[DFT (PBE)] B₂NiW (Pnma): magnetic moment = 0.00 μB/atom
[r2SCAN meta-GGA] CuGe₂Nb (P4/nmm): magnetic moment = 0.00 μB/atom